First-principles data

GaAl3O6 (P-1), Ga on Al's site, site 2i at 0.2 0.7 0.18, in the growth that favours it most by r2SCAN with HSE06 band edges → charge-state 0 formation energy (E_F at the VB maximum) 0.05 eV
rock-salt PbSe (Fm-3m), Se antisite on the Pb site, optimal growth conditions for forming the defect by r2SCAN+rVV10 with HSE06 band edges → charge-state +1 formation energy (E_F at the VB maximum) 1.52 eV, charge-state 0 formation energy (E_F at the VB maximum) 1.39 eV, charge-state -2 formation energy (E_F at the VB maximum) 1.75 eV
NbO2 (P21/c), interstitial H, optimal growth conditions for forming the defect by r2SCAN with HSE06 band edges → charge-state +1 formation energy (E_F at the VB maximum) 0.66 eV, charge-state -1 formation energy (E_F at the VB maximum) 2.64 eV
fibrous red phosphorus (P), substitutional Si, most favourable growth environment for this defect, position 2i, (x, y, z) = (0.08, 0.42, 0.07) by r2SCAN+rVV10 with HSE06 band edges → charge-state +1 formation energy (E_F at the VB maximum) 0.43 eV, charge-state 0 formation energy (E_F at the VB maximum) 1.25 eV, charge-state -1 formation energy (E_F at the VB maximum) 2.52 eV
FePS (P21/c), S-site vacancy, optimal growth conditions for forming the defect by r2SCAN with HSE06 band edges → charge-state +1 formation energy (E_F at the VB maximum) 2.44 eV, charge-state 0 formation energy (E_F at the VB maximum) 3.40 eV, charge-state -1 formation energy (E_F at the VB maximum) 4.39 eV, charge-state -2 formation energy (E_F at the VB maximum) 5.67 eV
Ag4CdSi2S7 (Cc), interstitial H, optimal growth conditions for forming the defect by r2SCAN with HSE06 band edges → charge-state +1 formation energy (E_F at the VB maximum) 0.30 eV, charge-state -1 formation energy (E_F at the VB maximum) 2.92 eV
CoGeTe (Pbca), N on Te's site, in the growth that favours it most by r2SCAN with HSE06 band edges → charge-state +1 formation energy (E_F at the VB maximum) 4.44 eV, charge-state 0 formation energy (E_F at the VB maximum) 4.61 eV, charge-state -1 formation energy (E_F at the VB maximum) 4.94 eV
monoclinic Ba2MgSi2O7, K atom occupying a Ba lattice site, optimal growth conditions for forming the defect by r2SCAN with HSE06 band edges (remark: further charges may be stable) → charge-state 0 formation energy (E_F at the VB maximum) 1.40 eV, charge-state -1 formation energy (E_F at the VB maximum) 2.89 eV
hexagonal beta-CuSCN, Cu-site vacancy, host decomposition products as atomic reservoirs by r2SCAN with HSE06 band edges (remark: further charges may be stable) → charge-state -1 formation energy (E_F at the VB maximum) 0.80 eV
fresnoite (Ba2TiSi2O8), Si antisite on the Ti site, optimal growth conditions for forming the defect by r2SCAN with HSE06 band edges (remark: further charges may be stable) → charge-state 0 formation energy (E_F at the VB maximum) 1.16 eV
Sr2ZnO3 (Pnma), Li atom occupying a Sr lattice site, Wyckoff position 4c at (0.22, 0.25, 0.95), growth conditions giving the defect its lowest formation energy by r2SCAN with HSE06 band edges (remark: further charges may be stable) → charge-state +1 formation energy (E_F at the VB maximum) 2.27 eV, charge-state 0 formation energy (E_F at the VB maximum) 1.61 eV, charge-state -1 formation energy (E_F at the VB maximum) 2.55 eV
ZnInAsTe (R3m), N atom occupying a Te lattice site, optimal growth conditions for forming the defect by r2SCAN+rVV10 with HSE06 band edges → charge-state 0 formation energy (E_F at the VB maximum) 2.53 eV, charge-state -1 formation energy (E_F at the VB maximum) 2.57 eV